DFT results

We ran DFT-r2SCAN on TaMo6 [Fmmm] and found that its formation energy from the elements is -0.04 eV per atom.

When CeV3(BO3)4 [R32] is calculated with r2SCAN+U shifted to the HSE06 gap, the static refractive index n(0) is 1.86, the ion-clamped dielectric constant is 3.48, the RI at 589 nm is 1.90, the long-wavelength birefringence is 0.066, the birefringence at a wavelength of 589 nm is 0.066 and the Abbe number Vd is 36.

When the (11-20) surface of NaHgF3 [R3c] (8.8 Å film) is calculated with DFT-HSE06, the surface energy σ is 0.27 J m-2.

When FrRb2H3 [P-3m1] is calculated with DFT-HSE06, the theoretical minimum direct band gap is 3.23 eV, the theoretical electronic band gap Eg with SOC included is 3.21 eV and the theoretical SOC-corrected minimum direct gap is 3.21 eV.

When Tl3MnPa2S6 [C2/m] is calculated with r2SCAN+rVV10, the magnetization M is 0.00 μB per atom.

When Cu2HgSnTeSe3 [Cm] is calculated with r2SCAN with spin–orbit coupling (remark: The undoped crystal's own electrons and holes change the coefficient by 10 μV/K or more up to 10²⁰ per cm³ at 300 K, up to 10²⁰ at 600 K and up to 10²⁰ at 900 K, and the second set's often at heavier doping and lower temperature too. Those values, of which some even have their sign reversed, hang on the overlap, and on giving electrons and holes the same relaxation time. r2SCAN can close a real gap), the intrinsic thermopower along the third most conductive direction at 300 K is -14 uV/K, the intrinsic thermopower along the third most conductive direction at 600 K is -35 uV/K and the intrinsic thermopower along the third most conductive direction at 900 K is -42 uV/K.

We ran DFT-r2SCAN on β-lithium iodate and found that its lattice vibrational free energy at 50 K is 67 meV atom⁻¹, its lattice vibrational free energy at 100 K is 64 meV atom⁻¹, its lattice vibrational free energy at 200 K is 52 meV atom⁻¹, its lattice vibrational free energy at 298 K is 32 meV atom⁻¹, its lattice vibrational free energy at 600 K is -64 meV atom⁻¹ and its lattice vibrational free energy at 1000 K is -247 meV atom⁻¹.

When Rb2NaLiTe2 [P-4m2] is calculated with PET-OMat-S (machine-learned potential), the elastic stiffness constant C44 is 7.59 GPa, the polycrystalline Poisson's ratio ν (Hill average) is 0.273, the longitudinal sound velocity vl (polycrystalline) is 2.838 km/s, the aggregate shear-wave velocity VS is 1.587 km/s and the Debye temperature from elastic constants is 159.4 K.